compound, space group, system, method, remark, enthalpy of formation [eV atom⁻¹]
As1 La2 Pt8, "Amm2, No. 38", -, r2SCAN, -, -0.9
La3 Lu1 O9 Sc2, "P3m1, No. 156", -, PBEsol, -, -3.4
ordered CaSi₀.₅Ge₀.₅O₃, "R-3m, No. 166", 2/2 SL, r2SCAN, -, -2.7
Ag1 Cu1 Sc2 Se4, "Cm, No. 8", -, r2SCAN, -, -1.3
Mn3Fe3Pt2Ni2, P4mm, -, LDA, doubtful: it includes the strain energy of another functional's geometry, 0.1
Ca2 Pd2 Sc1, "P4/mbm, No. 127", -, r2SCAN, -, -0.6
Mg4IrCuGe2, P-6m2, -, HSE06, -, -0.3
Ba1 Bi1 Cd1 F1, "P4/nmm, No. 129", -, revTPSS, doubtful: it includes the strain energy of another functional's geometry, -1.7
Bi2 Li3 Pu1 S6, "C2/m, No. 12", -, r2SCAN, -, -1.2
N6 Sr3 U1 Zr2, "C2/m, No. 12", -, r2SCAN, -, -1.5
Ni3 Ti2, "Cmcm, No. 63", -, MACE-MPA-0 (machine-learned potential), -, -0.4
Cl6 K1 Mg1 Np1, "P-31c, No. 163", -, r²SCAN+rVV10, -, -2.3
Ba3 O9 Ta1 Ti2, "P-3m1, No. 164", -, PBEsol, -, -3.2
Au1 La1 Sb2, "P4/nmm, No. 129", -, optB88-vdW, -, -0.8
BaB2O3(OH)2, P2/c, -, r2SCAN, -, -2.4
Al5 Nb1 Ni2, "I4/mmm, No. 139", -, r²SCAN+rVV10, -, -0.6
Ag1 Ga3 Sb2 Te2, "P-4m2, No. 115", -, r²SCAN+rVV10, -, -0.2
Ag1 Cu1 La4 Mg6, "Fmm2, No. 42", -, HSE06, -, -0.1
Mg8 Ni4 Y1, "I4/mmm, No. 139", -, r2SCAN, -, -0.1
Mg1 P1 Ru1, "Pnma, No. 62", -, r2SCAN, -, -0.7
LaZnIn, P63/mmc, -, r2SCAN, -, -0.6
Br1 Ca2 Fe1 O3, "P4/nmm, No. 129", -, r²SCAN+U+rVV10, -, -2.6
Nb2NiSi2, C2/m, -, r2SCAN, -, -0.7
Zr13N15, C2/m, -, r2SCAN, -, -1.8